DFT results

Compound, Symmetry, Method, Rigidity modulus [GPa], Young's modulus (Y) [GPa], Poisson's ratio (μ), Density ρ [g/cm3], Bulk modulus [GPa], Universal elastic anisotropy (A_U)
PdSiTe3, C2/m, r2SCAN+rVV10, 12.9, 32.7, 0.26, 5.77, 19.7, 3.0